r2SCAN+rVV10 predicts that thallium erbium selenide (TlErSe₂) [R3̄m] has a unit cell volume (hexagonal axes) of 334.8 Å³ and a number of formula units Z of 3.

r2SCAN+rVV10 predicts that CaTeO₃·H₂O [P2₁/c] has a unit cell volume (32 atoms) of 393.0 Å³ and a volume per atom of 12.28 Å³.

r²SCAN predicts that CaCu5-type ThNi₅ has a unit cell volume of 82.32 Å³ and a number of atoms in the cell of 6.

GGA-PBEsol gives magnesium molybdenum nitride (Mg₃MoN₄) [C2/m] a unit cell volume (32 atoms) of 386.9 Å³.

GGA-PBE gives strontium lead zirconium oxide (SrPb₂Zr₃O₉) [Amm2] a unit cell volume of 449.5 Å³ and a number of formula units Z of 2.

LDA gives cesium beryllium arsenide (CsBe₄As₃) [P4/mmm] a unit cell volume (8 atoms) of 141.8 Å³ and a volume per atom of 17.72 Å³.

r2SCAN+rVV10 gives C₅H₉ClN₆O₂ [P2₁] a unit cell volume (Z = 2) of 459.5 Å³.

r²SCAN predicts that SnMoO₃F₂ [P1] has a unit cell volume (7 atoms) of 110.2 Å³.

PET-OMAD-S (machine-learned potential) gives AgBSi₄N₄ [P4̄3m] a unit cell volume (10 atoms) of 277.3 Å³.

HSE gives intermetallic AgMg₅ [I4/mcm] a unit cell volume of 547.8 Å³, a number of formula units Z of 4 and a volume per atom of 22.82 Å³.

GGA-PBEsol predicts that SiGe [P-6m2] has a unit cell volume (12 atoms) of 257.1 Å³.

r²SCAN predicts that intermetallic ErHf₂Sn [Cmcm] has a unit cell volume of 396.0 Å³, a number of atoms in the cell of 16 and a volume per atom of 24.75 Å³.

MS-PBEl predicts that B2 PtAl [Pm-3m] has a unit cell volume (2 atoms) of 28.72 Å³ and a volume per atom of 14.36 Å³.

r²SCAN predicts that yttrium rhodium germanide (YRh₂Ge₂) [I4/mmm] has a unit cell volume (Z = 2) of 174.0 Å³.

LDA gives ordered In₀.₂₅Al₀.₇₅P₀.₂₅Sb₀.₇₅ [R3m] a unit cell volume (hexagonal axes, 24 atoms) of 667.7 Å³.

r²SCAN predicts that rhombohedral Y₂Fe₁₇ has a unit cell volume (hexagonal axes) of 782.6 Å³ and a number of atoms in the cell of 57.